We ran DFT-r2SCAN on ScCo2BSi (space group I4mm) and found that its cell volume V is 116.3 Å³ and its number of atoms in the cell is 10.
When cristobalite-type germanium dioxide (space group P41212) is calculated with DFT (LDA), the cell volume is 164.5 Å³ and the number of formula units Z is 4.
We ran DFT-r2SCAN on RbCoO6Cl (space group P312) and found that its volume of the unit cell (Z = 1) is 120.1 Å³ and its volume per atom is 13.35 Å³.
We ran DFT-r2SCAN on lithium-intercalated graphite (LiC6) and found that its volume of the conventional unit cell is 59.15 Å³ and its number of formula units Z is 1.
When CsNaSn2Se5 (space group P-1) is calculated with r2SCAN+rVV10, the unit cell volume (18 atoms) is 557.1 Å³.
When Li2BeGeSe4 (space group I-4) is calculated with AM05, the unit cell volume is 347.5 Å³ and the number of formula units Z is 2.
When GeBi2Se4 (space group R3m) is calculated with DFT (LDA), the unit cell volume (hexagonal axes, Z = 3) is 534.9 Å³.
We ran SevenNet-l3i5 (machine-learned potential) on Si2GeO6 (space group C222) and found that its volume of the conventional unit cell (Z = 2) is 267.8 Å³.
When Si5C (space group I-4m2) is calculated with DFT-r2SCAN, the cell volume V is 197.5 Å³ and the number of atoms in the cell is 12.
When CsCaHfF7 (space group Imma) is calculated with DFT-r2SCAN, the unit cell volume (40 atoms) is 698.0 Å³.
When Zn2GeO4 (space group I-42d) is calculated with SOGGA11, the unit cell volume (Z = 4) is 358.6 Å³.
When ordered In0.5Ga0.25Al0.25P0.75As0.25 (space group Cm) is calculated with DFT-PBEsol, the unit-cell volume is 373.1 Å³, the number of atoms in the cell is 16 and the volume per atom is 23.32 Å³.
We ran DFT-r2SCAN on Zr3Mo3C2N4 (space group P3m1) and found that its conventional cell volume is 137.4 Å³ and its number of formula units Z is 1.
We ran WC on chalcopyrite magnesium silicon phosphide and found that its volume of the unit cell is 335.5 Å³ and its number of formula units Z is 4.
When hexagonal boron nitride is calculated with rev-vdW-DF2, the volume of the conventional unit cell (Z = 2) is 35.98 Å³.
We ran r2SCAN+D3(BJ) on BiP5 (space group Cm) and found that its unit cell volume is 258.7 Å³ and its number of atoms in the cell is 12.
We ran DFT-HSE06 on Pt8AgAu (space group P2/m) and found that its unit cell volume is 155.2 Å³ and its number of atoms in the cell is 10.
We ran DFT-r2SCAN on Mg6CuAg2In2Al (space group P4/mmm) and found that its unit-cell volume (Z = 1) is 231.5 Å³.
When Lu3Ni2Ge3 (space group Cmcm) is calculated with DFT-PBE, the cell volume V is 578.6 Å³ and the number of atoms in the cell is 32.
When SrLa2Sb2Se3 (space group P4/nmm) is calculated with r2SCAN+rVV10, the volume of the conventional unit cell is 454.7 Å³, the number of atoms in the cell is 16 and the volume per atom is 28.42 Å³.
We ran r2SCAN+rVV10 on NbSeS (space group R3m) and found that its unit cell volume (hexagonal axes) is 190.1 Å³ and its number of formula units Z is 3.
When beta-uranium trioxide (space group P21) is calculated with MACE-MPA-0 (a learned potential that was trained on PBE), at its own relaxed structure and not DFT's (remark: in space group P2_1/m), the unit cell volume is 637.6 Å³ and the number of formula units Z is 10.
We ran DFT-PBE on cubic perovskite cesium lead fluoride and found that its unit-cell volume (5 atoms) is 117.4 Å³.
When thallium metaphosphate (TlPO3) (space group P-421c) is calculated with r2SCAN+rVV10, the unit-cell volume is 654.8 Å³ and the number of formula units Z is 8.